Calculations on Y2NiPdO6 (No. 12) with r²SCAN+U yield a field gradient Vzz (Y) of -9.33 ×10²¹ V/m², a field gradient's asymmetry (Y) of 0.64, a field gradient Vzz (Ni) of 4.79 ×10²¹ V/m², a field gradient's asymmetry (Ni) of 0.09, a quadrupole coupling size (Ni) of 18.8 MHz and a highest NQR line (Ni) of 9.40 MHz.

With r²SCAN+rVV10, we obtain for CrH2C4PO4 (Cmce) a field gradient Vzz (Cr) of -7.22 ×10²¹ V/m², a field gradient's asymmetry (Cr) of 0.54, a quadrupole coupling size (Cr) of 26.2 MHz, a highest NQR line (Cr) of 13.7 MHz, a field gradient Vzz (P) of -4.58 ×10²¹ V/m² and a field gradient's asymmetry (P) of 0.36.

With r²SCAN+rVV10, we obtain for C14H23NO2 (No. 2) a field gradient Vzz (N) of 3.08 ×10²¹ V/m², a field gradient's asymmetry (N) of 0.55, a quadrupole coupling size (N) of 1.52 MHz and a highest NQR line (N) of 1.35 MHz.

Calculations on BaSrIn (No. 107) with r²SCAN yield a field gradient Vzz (Ba) of -1.39 ×10²¹ V/m², a field gradient's asymmetry (Ba) of 0.00, a quadrupole coupling size (Ba) of 7.92 MHz, a highest NQR line (Ba) of 3.96 MHz, a field gradient Vzz (Sr) of 2.60 ×10²¹ V/m² and a field gradient's asymmetry (Sr) of 0.00.

With r²SCAN, we obtain for MgHfF6 (No. 225) a field gradient Vzz (Mg) of 0.00 ×10²¹ V/m², a field gradient Vzz (Hf) of 0.00 ×10²¹ V/m², a field gradient Vzz (F) of 6.02 ×10²¹ V/m² and a field gradient's asymmetry (F) of 0.00.

Calculations on GaSe2 (No. 2) with r²SCAN+rVV10 yield a field gradient Vzz (Ga) of -6.32 ×10²¹ V/m², a field gradient's asymmetry (Ga) of 0.31, a quadrupole coupling size (Ga) of 26.1 MHz and a highest NQR line (Ga) of 13.3 MHz.

With r²SCAN, we obtain for LaTaO4 (No. 14) a field gradient Vzz (La) of 31.9 ×10²¹ V/m², a field gradient's asymmetry (La) of 0.38, a quadrupole coupling size (La) of 159 MHz, a highest NQR line (La) of 33.5 MHz, a field gradient Vzz (Ta) of -34.8 ×10²¹ V/m² and a field gradient's asymmetry (Ta) of 0.15.

With r²SCAN+U, we obtain for BaSm2NiO5 (Immm) a field gradient Vzz (Ba) of -10.0 ×10²¹ V/m², a field gradient's asymmetry (Ba) of 0.95, a quadrupole coupling size (Ba) of 57.1 MHz, a highest NQR line (Ba) of 32.6 MHz, a field gradient Vzz (Ni) of -12.5 ×10²¹ V/m² and a field gradient's asymmetry (Ni) of 0.05.

Calculations on C13H10BrNO2 (P-1) with r²SCAN+rVV10 yield a field gradient Vzz (N) of -8.05 ×10²¹ V/m², a field gradient's asymmetry (N) of 0.04, a quadrupole coupling size (N) of 3.98 MHz, a highest NQR line (N) of 3.03 MHz, a field gradient Vzz (Br) of 73.8 ×10²¹ V/m² and a field gradient's asymmetry (Br) of 0.01.

With r²SCAN, we obtain for NiPt3Sn (No. 62) a field gradient Vzz (Ni) of 5.73 ×10²¹ V/m², a field gradient's asymmetry (Ni) of 0.25, a quadrupole coupling size (Ni) of 22.4 MHz, a highest NQR line (Ni) of 11.3 MHz, a field gradient Vzz (Sn) of -5.07 ×10²¹ V/m² and a field gradient's asymmetry (Sn) of 0.22.

Calculations on Sc3Zr3In2 (No. 47) with r²SCAN yield a field gradient Vzz (In) of 1.52 ×10²¹ V/m², a field gradient's asymmetry (In) of 0.52, a quadrupole coupling size (In) of 28.4 MHz and a highest NQR line (In) of 4.63 MHz.

Calculations on RhPd2Pt9 (P4/mmm) with r²SCAN yield a field gradient Vzz (Rh) of -0.75 ×10²¹ V/m², a field gradient's asymmetry (Rh) of 0.00, a field gradient Vzz (Pd) of -0.52 ×10²¹ V/m², a field gradient's asymmetry (Pd) of 0.00, a quadrupole coupling size (Pd) of 8.26 MHz and a highest NQR line (Pd) of 2.48 MHz.

With r²SCAN, we obtain for Ba3Ag2In (Cmmm) a field gradient Vzz (Ag) of -0.97 ×10²¹ V/m², a field gradient's asymmetry (Ag) of 0.14, a field gradient Vzz (In) of -7.54 ×10²¹ V/m², a field gradient's asymmetry (In) of 0.94, a quadrupole coupling size (In) of 141 MHz and a highest NQR line (In) of 21.7 MHz.

With r²SCAN+rVV10, we obtain for Rb2K2BeP2 (No. 166) a field gradient Vzz (Rb) of -0.47 ×10²¹ V/m², a field gradient's asymmetry (Rb) of 0.00, a quadrupole coupling size (Rb) of 1.53 MHz, a highest NQR line (Rb) of 0.764 MHz, a field gradient Vzz (K) of 2.97 ×10²¹ V/m² and a field gradient's asymmetry (K) of 0.00.

Calculations on MgMn2GaO6 (No. 1) with r²SCAN+U yield a field gradient Vzz (Mg) of 1.15 ×10²¹ V/m², a field gradient's asymmetry (Mg) of 0.60, a quadrupole coupling size (Mg) of 5.52 MHz, a highest NQR line (Mg) of 1.56 MHz, a field gradient Vzz (Ga) of 4.31 ×10²¹ V/m² and a field gradient's asymmetry (Ga) of 0.34.

Calculations on Ta3PoI7 (P3m1) with r²SCAN+rVV10 yield a field gradient Vzz (Ta) of -17.1 ×10²¹ V/m², a field gradient's asymmetry (Ta) of 0.13, a quadrupole coupling size (Ta) of 1307 MHz, a highest NQR line (Ta) of 280 MHz, a field gradient Vzz (Po) of 8.86 ×10²¹ V/m² and a field gradient's asymmetry (Po) of 0.00.

With r²SCAN, we obtain for OsSbS (P21/c) a field gradient Vzz (Sb) of 42.6 ×10²¹ V/m², a field gradient's asymmetry (Sb) of 0.14, a quadrupole coupling size (Sb) of 559 MHz, a highest NQR line (Sb) of 167 MHz, a field gradient Vzz (S) of -2.60 ×10²¹ V/m² and a field gradient's asymmetry (S) of 0.76.

With r²SCAN, we obtain for Tl2Ni3PdSe6 (P-3m1) a field gradient Vzz (Tl) of -15.4 ×10²¹ V/m², a field gradient's asymmetry (Tl) of 0.00, a field gradient Vzz (Ni) of -7.15 ×10²¹ V/m², a field gradient's asymmetry (Ni) of 0.03, a quadrupole coupling size (Ni) of 28.0 MHz and a highest NQR line (Ni) of 14.0 MHz.

With r²SCAN, we obtain for La3MnAl3Sn2 (No. 189) a field gradient Vzz (La) of 7.46 ×10²¹ V/m², a field gradient's asymmetry (La) of 0.71, a quadrupole coupling size (La) of 37.1 MHz, a highest NQR line (La) of 7.53 MHz, a field gradient Vzz (Mn) of -3.79 ×10²¹ V/m² and a field gradient's asymmetry (Mn) of 0.00.

Calculations on GeNb4Te4 (No. 55) with r²SCAN+rVV10 yield a field gradient Vzz (Ge) of 9.66 ×10²¹ V/m², a field gradient's asymmetry (Ge) of 0.07, a quadrupole coupling size (Ge) of 45.8 MHz and a highest NQR line (Ge) of 7.63 MHz.

With r²SCAN, we obtain for NbRhP (No. 62) a field gradient Vzz (P) of 1.52 ×10²¹ V/m² and a field gradient's asymmetry (P) of 0.38.

Calculations on YCo2As2 (I4/mmm) with r²SCAN yield a field gradient Vzz (As) of 13.4 ×10²¹ V/m², a field gradient's asymmetry (As) of 0.00, a quadrupole coupling size (As) of 100 MHz and a highest NQR line (As) of 50.2 MHz.

With r²SCAN, we obtain for Na2PdCl6 (P21/c) a field gradient Vzz (Na) of 0.33 ×10²¹ V/m², a field gradient's asymmetry (Na) of 0.85, a quadrupole coupling size (Na) of 0.839 MHz and a highest NQR line (Na) of 0.467 MHz.

Calculations on Hf4AlP (No. 124) with r²SCAN yield a field gradient Vzz (Hf) of 7.74 ×10²¹ V/m², a field gradient's asymmetry (Hf) of 0.38, a quadrupole coupling size (Hf) of 631 MHz, a highest NQR line (Hf) of 133 MHz, a field gradient Vzz (Al) of 1.01 ×10²¹ V/m² and a field gradient's asymmetry (Al) of 0.00.